Calculations on monoclinic Ho(CH₃ON)₂(HCO₂)₃ (C2, monoclinic) with r²SCAN yield an elastic stiffness constant C46 of 0.8 GPa. With r²SCAN, we obtain for Be2Ge2As3P (C2) an elastic stiffness constant C46 of -0.1 GPa.